Simulation summary

| formula | space group | theory | elastic stiffness c44 [GPa] | maximum phonon frequency at Γ (simulation cell) [cm-1] | Poisson's ratio (Voigt–Reuss–Hill average) | longitudinal wave velocity of the polycrystalline aggregate [km/s] | transverse acoustic velocity vT in polycrystalline form [km/s] | Debye temperature from elastic constants [K] |
|---|---|---|---|---|---|---|---|---|
| TaWN | P4/nmm, tetragonal | PET-OMat-S (machine-learned potential) | 130.0 | 611.3 | 0.286 | 5.640 | 3.085 | 439.4 |